First-principles data

C5 Si3 (space group P$\bar{4}$3m, #215); DFT-r2SCAN; crystal density: 3.27 g/cc; decomposition energy ΔE$_{d}$ (compound minus competing phases): 405 meV atom⁻¹; cohesive energy (E$_{coh}$): 6.33 eV/atom
Pt2 S2 Se4 Sn1 (space group C2, #5); rev-vdW-DF2 (remark: doubtful); CBM effective mass: 0.65 m_e
BaS·2H$_{2}$O (space group P4mm, #99); r2SCAN+rVV10; crystal density: 3.44 g/cc; decomposition energy ΔE$_{d}$ (compound minus competing phases): -20 meV atom⁻¹; cohesive energy (E$_{coh}$): 3.98 eV/atom
LaIr2B2 (space group I4/mmm); DFT-PBEsol; crystal density: 11.93 g/cc; total DOS at the Fermi energy: 0.31 per eV per atom
Sc2AlN3 (space group I4/mmm), (001) surface, 6.5 Å film; DFT (LDA); calculated lowest direct band-gap energy E$_{dir}$: 0.663 eV
Bi1 Ca2 La1 O6 (space group Pc, #7); DFT-PBE; crystal density: 5.87 g/cc; cohesive energy (E$_{coh}$): 5.34 eV/atom
Au1 In2 Sn2 (space group I4mm, #107); PET-OMAD-S (machine-learned potential); lowest zone-centre optic mode frequency (negative when imaginary): 20.51 cm^-1
Ge1 Ti1 (space group P6$_{3}$/mmc, #194); DFT-PBEsol; N(E) within ~0.2 eV of E$_{F}$: 0.280 states/eV per atom; direction-averaged ω$_{p}$: 1.925 eV; basal-plane Drude plasma energy ħω_p: 1.512 eV; Drude ħω_p (c-axis component): 2.559 eV; (ρλ)_avg over directions: 51.43 10⁻¹⁶ Ω m²; ρλ figure of merit for basal-plane transport: 76.32 10⁻¹⁶ Ω m²
BaPt (space group P63/mmc); DFT-r2SCAN; net spin moment: 0.00 μB/atom
KCr9V6O20 (space group P-1); r2SCAN+U (remark: the magnetic order is undecided); maximum on-site magnetic moment: 2.99 Bohr magnetons
F6 K2 Mg1 Zn1 (space group Fm$\bar{3}$m, #225); DFT-PBEsol; low-frequency dielectric constant: 7.9
Al1 Ni1 (space group P4/mmm, #123), on the lattice of NiCu; PET-OMat-S (machine-learned potential); lowest zone-centre optic mode frequency (negative when imaginary): 262.0 cm^-1